Calculated properties

* Ba2Pd2SeS3 (space group P-1): PBEsol formation enthalpy -1.3 eV/atom
* magnesium orthotitanate (space group C2/m, no. 12), using the Mg2HfO4 cell parameters: r²SCAN+D3(BJ) lowest zone-centre optic mode frequency (negative when imaginary) -285.8 1/cm, mean clamped-ion dielectric constant 3.954, isotropically averaged refractive index n(λ → ∞) 1.988; vs measured: unstrained Mg2TiO4 (cubic, Fd-3m): refractive index 1.959 (at 589 nm)
* CaGe2F6 (space group C2/c, no. 15): r2SCAN unsigned quadrupole coupling constant (QCC) of Ge 86.3 MHz, max. NQR freq. (Ge) 14.4 MHz
* RhMo (space group P4/mmm, no. 123), ε_biax = -0.8% in the (001) plane: HSE06 D(E) averaged from about 0.2 eV below to about 0.2 eV above EF 0.407 states/eV per atom, mean Fermi velocity ⟨vF⟩ 8.965 10⁵ m/s
* Fe3RuGa12 (space group Amm2): PBEsol transverse wave speed cT in a polycrystalline solid 3.151 km/s, elastic Debye temperature θD 414.3 K
* Pt4Na3Ge4 (space group I-43m, no. 217): r2SCAN Im ε_inter at ħω = 3 eV 12, Im ε_inter at ħω = 5 eV 5.5
* Al3MgY (space group Cmcm, no. 63): r2SCAN volume-normalised absorption cross-section of a small spherical particle in water over 400–700 nm 9.6 μm²/μm³, volume-normalised absorption cross-section of a small spherical particle in water over 700–1350 nm 4.2 μm²/μm³
* Cs3TeSe (space group P-6, no. 174): HSE06 computed electronic band gap 2.0 eV